First-principles data

formula, symmetry, system, method, mixing enthalpy ΔH_mix [meV atom⁻¹], interaction parameter Ω [eV per shared site], mass density [g/cc], (V − V_Vegard)/V_Vegard [%]
CaCu0.5Au1.5Si2, I4/mmm, random alloy, r²SCAN, -1.0, -0.013, 7.75, 0.2